First-principles data

1. tetragonal Li2MnPaSe4 (I-4m2, No. 119): r²SCAN abs(m_spin) on Mn (SOC) 4.38 μB, abs(m_spin) on Pa (SOC) 0.81 μB
2. triclinic PbMnPuO5 (P-1, No. 2): r2SCAN+U abs(m_spin) on Mn (SOC) 3.85 μB, abs(m_spin) on Pu (SOC) 2.21 μB, total spin magnetization with SOC 6.90 μB per formula unit
3. orthorhombic Cs2Li2NbTe4 (C222, No. 21): r2SCAN+rVV10 abs(m_spin) on Nb (SOC) 0.69 μB, total spin magnetization with SOC 1.00 μB per formula unit
4. PuO3 (Pm-3m): r2SCAN+U abs(m_spin) on Pu (SOC) 1.95 μB
5. monoclinic Ag3MoI2Br6 (C2/m, No. 12): r2SCAN+U+rVV10 abs(m_spin) on Mo (SOC) 2.20 μB, abs(m_spin) on I (SOC) 0.15 μB, total spin magnetization with SOC 1.74 μB per formula unit
6. rhombohedral Ca2EuIrO6 (R-3, No. 148): r²SCAN abs(m_spin) on Eu (SOC) 6.02 μB, abs(m_spin) on Ir (SOC) 0.83 μB, abs(m_spin) on O (SOC) 0.14 μB, total spin magnetization with SOC 4.17 μB per formula unit
7. triclinic TlPuGeS4 (P-1, No. 2): r2SCAN+rVV10 abs(m_spin) on Pu (SOC) 4.58 μB, total spin magnetization with SOC 4.85 μB per formula unit
8. tetragonal NiPt4CuGa2 (P4/mmm, No. 123): r²SCAN abs(m_spin) on Ni (SOC) 0.74 μB
9. monoclinic NiCoSb2S2 (P21, No. 4): r²SCAN abs(m_spin) on Ni (SOC) 0.53 μB, abs(m_spin) on Co (SOC) 0.63 μB, total spin magnetization with SOC 1.00 μB per formula unit
10. triclinic Tl2HgPaBr6 (P1, No. 1): r2SCAN+rVV10 abs(m_spin) on Pa (SOC) 0.88 μB, total spin magnetization with SOC 0.93 μB per formula unit
11. orthorhombic Ca2FeRhSn4 (Amm2, No. 38): r²SCAN abs(m_spin) on Fe (SOC) 2.63 μB, total spin magnetization with SOC 2.25 μB per formula unit
12. monoclinic Cs4Pb3PuBr12 (C2/m, No. 12): r2SCAN+U abs(m_spin) on Pu (SOC) 5.10 μB, total spin magnetization with SOC 5.40 μB per formula unit
13. monoclinic Ag3NpBr6Cl2 (C2/m, No. 12): r2SCAN+rVV10 abs(m_spin) on Np (SOC) 2.80 μB, total spin magnetization with SOC 2.62 μB per formula unit
14. trigonal Ta3Se2S4 (P3m1, No. 156): r2SCAN+rVV10 abs(m_spin) on Ta (SOC) 0.31 μB, total spin magnetization with SOC 2.00 μB per formula unit
15. cubic strontium chromium rhenium oxide (Sr2CrReO6) (Fm-3m, No. 225): r²SCAN abs(m_spin) on Cr (SOC) 2.19 μB, abs(m_spin) on Re (SOC) 0.80 μB, total spin magnetization with SOC 1.05 μB per formula unit